1. Sr3NF3 (space group Pm-3m): DFT-LDA cell volume (Z = 1) 127.9 Å³